DFT results

DD-RSH-CAM run on tetragonal CuIn2AsTe2 (No. 119) finished: calculated band gap by DD-RSH-CAM = 1.01 eV